Calculated properties

[r2SCAN+rVV10] C11H17NO5 (space group P21): hole mass (along b) = 11 m_e, hole mass (at 8° from a) = 16 m_e
[r2SCAN+U] monoclinic Li3V2(PO4)3: hole mass (at 8° from c) = 16 m_e, hole mass (at 8° from the normal to the bc plane) = 20 m_e, hole mass (along b) = 20 m_e
[r2SCAN meta-GGA] SrZrV2O8 (space group C2/m): hole mass (along b) = 1.3 m_e, hole mass (at 10° from [10−1]) = 2.5 m_e, hole mass (along [101]) = 8.9 m_e
[r2SCAN meta-GGA] SnTcF6 (space group R-3): hole mass (in the ab plane) = 2.8 m_e, hole mass (along c) = 2.2 m_e
[r2SCAN+U] Ce1 F8 Na2 Ni1 (space group P-1): hole mass (at 3° from [1−10]) = 3.3 m_e, hole mass (at 4° from c) = 23 m_e, hole mass (at 24° from [110]) = 32 m_e
[r2SCAN meta-GGA] H5 Na1 O8 P2 (space group P21/c): hole mass (at 10° from a) = 17 m_e, hole mass (along b) = 18 m_e, hole mass (at 10° from the normal to the ab plane) = 34 m_e
[r2SCAN meta-GGA] Ga2 S2 Se1 (space group Cc): hole mass (at 7° from c) = 0.52 m_e, hole mass (at 7° from the normal to the bc plane) = 3.0 m_e, hole mass (along b) = 5.4 m_e
[r2SCAN meta-GGA] Ir1 Na2 O6 Te1 (space group R3): hole mass (in the ab plane) = 6.3 m_e, hole mass (along c) = 36 m_e
[r2SCAN+rVV10] C2H6ClCuSe (space group P21/c): hole mass (at 10° from c) = 11 m_e, hole mass (at 10° from the normal to the bc plane) = 14 m_e, hole mass (along b) = 19 m_e
[r2SCAN+U+rVV10] Br1 Cl1 V1 (space group P3m1): hole mass (in the ab plane) = 8.5 m_e, hole mass (along c) = 36 m_e
[r2SCAN+rVV10] Li1 Pb2 Se4 Y1 (space group P2/m): hole mass (at 3° from c) = 0.26 m_e, hole mass (at 3° from the normal to the bc plane) = 0.31 m_e, hole mass (along b) = 0.43 m_e
[r2SCAN meta-GGA] F6 Hg1 In1 (space group P-1): hole mass (at 24° from [1−1−1]) = 1.9 m_e, hole mass (at 11° from [110]) = 8.9 m_e, hole mass (at 2° from [1−11]) = 9.9 m_e
[r2SCAN+rVV10] C7H4AgNO5 (space group P21/c): hole mass (along a) = 1.5 m_e, hole mass (normal to the ab plane) = 26 m_e
[r2SCAN meta-GGA] B2 Cd1 O5 Sr1 (space group C2/c): hole mass (along b) = 3.1 m_e, hole mass (at 3° from c) = 5.8 m_e, hole mass (at 3° from the normal to the bc plane) = 32 m_e
[r2SCAN+rVV10] C15H20N2O (space group Cc): hole mass (at 6° from [101]) = 20 m_e, hole mass (along b) = 48 m_e
[r2SCAN meta-GGA] F8 Fr3 Te1 (space group I-42m): hole mass (in the ab plane) = 9.8 m_e, hole mass (along c) = 11 m_e
[r2SCAN meta-GGA] K2Hg(SeO3)2 (space group R-3m): hole mass (in the ab plane) = 10 m_e, hole mass (along c) = 15 m_e
[r2SCAN+rVV10] B3 H8 Na1 (space group Pmn21): hole mass (along b) = 1.8 m_e, hole mass (along a) = 3.1 m_e, hole mass (along c) = 3.3 m_e
[r2SCAN meta-GGA] Al1 Cu1 Na2 P2 (space group Ibam): hole mass (along c) = 0.32 m_e, hole mass (along a) = 0.46 m_e, hole mass (along b) = 4.8 m_e
[r2SCAN+rVV10] Ca3As2 (space group P-3m1): hole mass (in the ab plane) = 1.9 m_e, hole mass (along c) = 0.24 m_e
[r2SCAN meta-GGA] Na4PtIn3O8 (space group C2/m): hole mass (at 27° from [101]) = 7.1 m_e, hole mass (along b) = 18 m_e, hole mass (at 9° from [10−1]) = 32 m_e
[r2SCAN+rVV10] Bi3 La1 S6 (space group P21/m): hole mass (at 2° from c) = 0.65 m_e, hole mass (along b) = 1.4 m_e, hole mass (at 2° from the normal to the bc plane) = 16 m_e
[r2SCAN meta-GGA] SrOs2F11 (space group I4/mcm): hole mass (in the ab plane) = 6.5 m_e
[r2SCAN+rVV10] Br1 Cs1 I1 In1 (space group Pm): hole mass (at 3° from the normal to the ab plane) = 0.31 m_e, hole mass (along b) = 0.81 m_e, hole mass (at 3° from a) = 1.1 m_e